{"compound": "NaCl-type BaO", "method": "LDA", "cell volume V [Å³]": 162.1, "number of atoms in the cell": 8}
{"compound": "ScZrAs2", "space_group": "#123", "method": "r2SCAN", "cell volume V (Z = 1) [Å³]": 81.36}